First-principles data

LiMnAu [P4/nmm] | r2SCAN | smallest principal value of the plasma frequency tensor: 1.77 eV | free-carrier plasma frequency along the direction where it is highest: 5.10 eV | ħω_p,a: 5.10 eV | b-axis plasma frequency: 5.10 eV | plasma frequency ωp along c: 1.77 eV | rms Fermi velocity: 5.09 10⁵ m/s
tetragonal ErNi2Ge2 [I4/mmm] | r2SCAN | smallest principal value of the plasma frequency tensor: 4.47 eV | free-carrier plasma frequency along the direction where it is highest: 5.88 eV | ħω_p,a: 4.47 eV | b-axis plasma frequency: 4.47 eV | plasma frequency ωp along c: 5.88 eV | rms Fermi velocity: 4.97 10⁵ m/s
tetragonal Sc7Ni2Ga [P42/nmc] | r2SCAN | smallest principal value of the plasma frequency tensor: 0.61 eV | free-carrier plasma frequency along the direction where it is highest: 0.92 eV | electron velocity at the Fermi level: 0.83 10⁵ m/s | resistivity scaling figure of merit ρ0 × λ: 65.5 10⁻¹⁶ Ω m² | ρλ along the best axis: 56.0 10⁻¹⁶ Ω m² | ρλ along the worst axis: 98.7 10⁻¹⁶ Ω m²